Calculated properties

We ran r²SCAN+SOC on AgFe(SeO4)2 (space group C2/m, no. 12) and found that its magneto-crystalline anisotropy energy E_MCA is 0.19 meV per magnetic atom. When LiCuNiF6 (space group P42nm, no. 102) is calculated with r²SCAN+U, the energy above the convex hull is 0.0 meV atom⁻¹ and the mass per unit volume is 4.31 g cm⁻³. We ran PET-OMAD-S (machine-learned potential) on ordered AlAs0.8Sb0.2 (space group Imm2, no. 44) and found that its Hill shear modulus is 34.33 GPa, its E_Hill is 87.14 GPa, its Hill-averaged Poisson ratio is 0.269, its Vickers hardness H_V from an empirical formula is 5.184 GPa, its longitudinal wave velocity of the polycrystalline aggregate is 5.316 km/s and its transverse sound velocity v_t of the polycrystalline aggregate is 2.988 km/s. We ran r²SCAN on amorphous SiO2/HfO2 with an oxide layer of 75% Ga and 25% Dy (remark: a learned potential made the glass) and found that its threshold voltage shift is -0.059 V, its added stack thickness Δt is 2.17 Å and its ΔE per cation vs. crystalline oxide is 0.183 eV. When Na4Mn2(P2O7)F6 (space group P2/c, no. 13) is calculated with r²SCAN+U, the shear modulus of elasticity is 22.7 GPa, the elastic modulus (E) is 59.9 GPa, the ν is 0.32, the mass per unit volume is 3.20 g cm⁻³, the bulk modulus is 52.1 GPa and the universal elastic anisotropy index is 1.5. When KY2CuS4 (space group Cmcm, no. 63) is calculated with r²SCAN+rVV10, the calculated VBM–CBM gap is 1.14 eV. We ran r²SCAN+D3(BJ) on ordered W0.25Mo0.75S1.5Se0.5 (space group Imm2, no. 44) (under 1 GPa) and found that its longest Se–X distance (X = first-shell neighbor) is 2.520 Å and its volumetric strain is -2.013 %. When CoNiSb6 (space group C2/m, no. 12) is calculated with r²SCAN, the ρλ figure of merit along the worst transport axis is 39.5 ×10⁻¹⁶ Ω m². When Ni3Au2Zn3 (space group P-4m2, no. 115) (uniaxial [001] strain of +0.75%) is calculated with GGA-PBEsol, the density of electronic states g(E) within roughly 0.2 eV on either side of the Fermi level is 0.403 states/eV per atom, the total energy per atom referenced to zero strain is 0.250 meV atom⁻¹ and the stress along the uniaxial loading direction (positive for tension) is 0.741 GPa. We ran r²SCAN+SOC on CaMnSn (space group P4/nmm, no. 129) and found that its magnetic anisotropy energy density is 0.64 MJ/m³ and its magneto-crystalline anisotropy energy E_MCA is 0.30 meV per magnetic atom. When Ba2SrO3 (space group P-3m1, no. 164) is calculated with r²SCAN, the calculated direct band gap is 2.77 eV. When the (10-10) SrInSn surface (space group P63/mmc, no. 194) (terminated by 0.5 Sr (out of 2 Sr) over In (out of InSn), Sn (out of InSn), 1.5 Sr (out of 2 Sr) and InSn) is calculated with r²SCAN, the mean tensile surface stress (τ_11 + τ_22)/2 is 0.9 N/m. We ran r²SCAN on BaU2S5 (space group P21/c, no. 14) and found that its net magnetization is 0.24 T. When Ti2Co2IrPtZn2 (space group P-4m2) is calculated with r²SCAN+SOC, the magnetic anisotropy energy density is 0.22 MJ/m³ and the magneto-crystalline anisotropy energy E_MCA is 0.075 meV per magnetic atom. When Mg2P2Se6 (space group R-3) is calculated with HSE06, the calculated direct band gap is 3.01 eV. When LiZr(CO3)(PO4) (space group P21, no. 4) is calculated with r²SCAN, the m_h* along b is 12 mₑ and the hole mass along the a-axis is 15 mₑ. We ran r²SCAN with HSE06 band edges on a N-site vacancy in ordered ZnGe0.5Si0.5N2 (space group I-4, no. 82) and found that its (3+/2+) level relative to the valence band maximum is 0.59 eV, its (3+/2+) level's depth below the conduction band minimum is 3.41 eV, its (2+/+) level relative to the valence band maximum is 0.62 eV, its (2+/+) level's depth below the conduction band minimum is 3.38 eV, its (+/0) level relative to the valence band maximum is 3.13 eV and its donor ionization energy (+/0) is 0.87 eV. When the (10-1) SrRuF6 surface (space group P-1, no. 2) (terminated by F over F and F) is calculated with r²SCAN, the Ru magnetic moment (topmost sites, within atomic spheres) is 1.13 Bohr magnetons. We ran r²SCAN+rVV10 on Rb4CuAuP2 (space group C2/m, no. 12) and found that its E_f is -0.48 eV/atom. When Mg3ZrRh4 (space group R-3m) is calculated with HSE06 (remark: doubtful: it includes the strain energy of another functional's geometry), the E_f is -0.86 eV/atom. When ScTiPd6 (space group P4/mmm, no. 123) ((001) plane strained biaxially by +1%) is calculated with TPSS (remark: doubtful), the density of electronic states g(E) within roughly 0.2 eV on either side of the Fermi level is 0.499 states/eV per atom. We ran r²SCAN on Ge5Si2C (space group Cmm2, no. 35) and found that its E_f is 0.26 eV/atom. When a neutral Ge-site vacancy (4-fold site) in Sr2Pt4NiGe3 (space group P-4m2, no. 115) (30-atom supercell, referenced to the pure elements) is calculated with GGA-PBEsol, the E_form is 2.18 eV. We ran r²SCAN with HSE06 band edges on a S-site vacancy in Cu2ZnSiTe3S (space group Cm, no. 8) (growth conditions most conducive to defect formation) and found that its E_form at the VBM (q = 0) is 2.12 eV. We ran r²SCAN on BaCa(BO3)F (space group Cm, no. 8) and found that its electronic part of the relative permittivity (ε_el) is 2.81, its phonon contribution to the static permittivity is 10.2, its RI is 1.68, its Δn is 0.049, its reflectance R (hν < E_g) is 0.064 and its clamped-ion polarisability is 9.20 Å³ per formula unit. When MgLa2Y (space group P4mm, no. 99) ((001) plane strained biaxially by +0.8%) is calculated with GGA-PBEsol, the V/N is 30.8 A^3/atom. We ran r²SCAN on KAg3Se2 (space group C2/m) and found that its K 3p orbital occupancy per atom is 6.0, its occupied K 3p band center relative to the valence band maximum is -14.21 eV, its Ag 4d orbital occupancy per atom is 9.8, its occupied Ag 4d band center relative to the valence band maximum is -4.02 eV, its Se 4p orbital occupancy per atom is 5.0 and its occupied Se 4p band center relative to the valence band maximum is -2.57 eV. We ran HSE06+SOC on electrons in CsAg3Se2 (space group C2/m) and found that its Seebeck coefficient α for a doping density of 1e+18/cm³ at 300 K is -300 uV/K, its Seebeck coefficient α for a doping density of 1e+19/cm³ at 300 K is -129 uV/K and its Seebeck coefficient α for a doping density of 1e+20/cm³ at 300 K is -36 uV/K. We ran r²SCAN+rVV10 on non-crystalline Si–H (52 at.% Si and 48 at.% H, 2.115 g/cc) (remark: a learned potential made the glass) and found that its phonon heat capacity C_v(100 K) in the harmonic approximation is 0.336 J/(g K), its phonon heat capacity C_v(150 K) in the harmonic approximation is 0.522 J/(g K), its phonon heat capacity C_v(200 K) in the harmonic approximation is 0.690 J/(g K), its phonon heat capacity C_v(250 K) in the harmonic approximation is 0.829 J/(g K), its phonon heat capacity C_v(300 K) in the harmonic approximation is 0.940 J/(g K) and its phonon heat capacity C_v(400 K) in the harmonic approximation is 1.10 J/(g K). We ran r²SCAN+rVV10 on Na2AgInBr6 (space group R3, no. 146) and found that its energy above the convex hull is 23 meV atom⁻¹, its cohesive energy is 2.88 eV/atom and its mass per unit volume is 4.41 g cm⁻³. When Sc6Ga2O (space group Fm-3m, no. 225) is calculated with BLYP (remark: doubtful: it includes the strain energy of another functional's geometry), the E_f is -1.00 eV/atom. We ran r²SCAN+rVV10 on bcc K (110) on a monoclinic Y2SiO5 (20-1) substrate (remark: this method failed a lab check: work of separation) and found that its work of separation W_sep is 0.653 J/m2.